Computed values

At the DFT-PBE level, Au4ScY3 (Im-3m) shows a conventional cell volume (Z = 2) of 360.9 Å³.
According to DFT-PBEsol, MgTe2Zn (P3m1) has a conventional cell volume of 244.4 Å³, a number of formula units Z of 2 and a volume per atom of 30.55 Å³.
At the r2SCAN+rVV10 level, Au3Zn (Pm-3m) shows a conventional cell volume of 66.12 Å³ and a number of atoms in the cell of 4.
At the r2SCAN+D4 level, In7PSb6 (I-4m2) shows a conventional cell volume of 934.6 Å³ and a number of atoms in the cell of 28.
At the DFT (LDA) level, La2PTe (P4/mmm) shows a conventional cell volume (4 atoms) of 116.5 Å³.
According to MACE-MPA-0 (machine-learned potential), CdIn4O8Zn (F-43m) has a conventional cell volume (56 atoms) of 776.1 Å³ and a volume per atom of 13.86 Å³.
According to DFT-PBEsol, SeSn3Te2 (P-3m1) has a conventional cell volume (6 atoms) of 176.4 Å³.
According to DFT-r2SCAN, CoIrW2 (P4/mmm) has a conventional cell volume of 56.02 Å³ and a number of atoms in the cell of 4.
At the HSE06+D3 level, chalcopyrite As2SnZn shows a conventional cell volume of 390.6 Å³ and a number of atoms in the cell of 16.
According to DFT-PBE, hcp Hf (P63/mmc) has a conventional cell volume (2 atoms) of 44.90 Å³.
According to HISS, EuPt (P6_3/mmc) has a conventional cell volume of 107.1 Å³, a number of formula units Z of 2 and a volume per atom of 26.77 Å³.
At the PET-OMat-S (machine-learned potential) level, α-NiS (P63/mmc) shows a conventional cell volume (Z = 2) of 53.32 Å³.
At the DFT-HSE06 level, Li2Cd2W2O9 (P-3c1) shows a conventional cell volume of 381.9 Å³, a number of formula units Z of 2 and a volume per atom of 12.73 Å³.
According to MACE-MPA-0 (machine-learned potential), HfN3Zr2 (Immm) has a conventional cell volume (Z = 2) of 144.5 Å³ and a volume per atom of 12.04 Å³.
According to DFT (LDA), ordered GeS0.75Se1.25 (C2) has a conventional cell volume (24 atoms) of 581.3 Å³.
At the DFT-r2SCAN level, orthorhombic ZnGeN2 (Pna21) shows a conventional cell volume (Z = 4) of 182.6 Å³.
According to DFT-r2SCAN, CaGeH2O4 (Cc) has a conventional cell volume of 334.7 Å³ and a number of formula units Z of 4.
According to DFT-PBEsol, TaFeP (Pnma) has a conventional cell volume (Z = 4) of 148.0 Å³ and a volume per atom of 12.33 Å³.
According to PET-OMat-S (machine-learned potential), Fe2Sn3V (Cmmm) has a conventional cell volume (12 atoms) of 225.2 Å³ and a volume per atom of 18.77 Å³.
At the PET-OMAD-S+D3(BJ) (machine-learned potential) level, ZnIn2SnN4 (I-4) shows a conventional cell volume of 226.6 Å³, a number of formula units Z of 2 and a volume per atom of 14.16 Å³.
According to DFT-r2SCAN, HfO4Sn (I4_1/amd) has a conventional cell volume of 309.8 Å³ and a number of formula units Z of 4.
At the r2SCAN+D4 level, C16H28CuN2O2 (C2/c) shows a conventional cell volume (Z = 4) of 1704 Å³.
At the DFT-r2SCAN level, CuMn3N4 (I4/mmm) shows a conventional cell volume (Z = 2) of 145.3 Å³.
At the DFT-HSE06 level, Cs2Hf2KMo2N8Rb (P2_1) shows a conventional cell volume of 655.0 Å³ and a number of formula units Z of 2.